ordered BaTe0.5S0.5 (R-3m) was studied in r2SCAN+rVV10, where its heat capacity Cv at 50 K equals 26.0 J/(mol K), its heat capacity Cv at 100 K equals 40.8 J/(mol K), its heat capacity Cv at 200 K equals 47.2 J/(mol K), its heat capacity Cv at 298 K equals 48.6 J/(mol K), its heat capacity Cv at 600 K equals 49.6 J/(mol K) and its heat capacity Cv at 1000 K equals 49.8 J/(mol K).
InAg4Ca (F-43m) was studied in DFT (r2SCAN), where its hull distance equals 2 meV atom⁻¹, its cohesion energy equals 2.89 eV per atom, its density of states at the Fermi level equals 0.40 per eV per atom, its band value of the electronic specific heat coefficient equals 5.70 mJ/(mol K²) and its crystal density equals 7.95 g/cm^3.